{"compound": "NiCuSi glass (atomic ratio Ni:Cu:Si = 75:17:8)", "method": "r²SCAN", "remark": "a learned potential made the glass; some cells are partly ordered; this method failed its lab check", "lattice thermal conductivity at 300 K [W/m-K]": 1}